Simulation summary

Ir2HfGa (space group I4/mmm) by r2SCAN => EFG asymmetry parameter η at the Hf site 0.00, EFG V_zz (Ga) 1.15 ×10²¹ V/m², EFG asymmetry parameter η at the Ga site 0.00
Rb2POF5 (space group I4mm) by r2SCAN => valence-band hole effective mass within the ab plane 5.3 mₑ
UTcC2 (space group Pnma) by r2SCAN => total magnetic moment per atom 0.3 μ_B/atom
HfRhAuZn (space group I-4m2) by r2SCAN => 3d-projected electron count per Zn site in the occupied bands 9.9, occupied Zn 3d band centre relative to E_F -8.05 eV
Zr4N (space group Cmmm) by HSE12s => calculated VBM–CBM gap 0.0 eV
Ni3SiB (space group C2/m) by r2SCAN => EFG V_zz (Si) -2.99 ×10²¹ V/m², EFG asymmetry parameter η at the Si site 0.95, EFG V_zz (B) 0.28 ×10²¹ V/m², EFG asymmetry parameter η at the B site 0.28, B quadrupolar coupling magnitude 0.273 MHz, B NQR frequency ν_NQR (highest line) 0.138 MHz
Sc4Ir3Al16 (space group P4/mmm) by r2SCAN => C11 186 GPa, C12 96.6 GPa, C13 54.5 GPa, C33 211 GPa, C44 54.1 GPa, C66 97.9 GPa
C12H22N2O3S (space group Pc) by r2SCAN+rVV10 => 2p-projected electron count per C site in the occupied bands 3.0, band center ε_2p − E_VBM of occupied C states -5.14 eV, 1s-projected electron count per H site in the occupied bands 0.6, band center ε_1s − E_VBM of occupied H states -5.72 eV, 2p-projected electron count per O site in the occupied bands 4.9, band center ε_2p − E_VBM of occupied O states -3.73 eV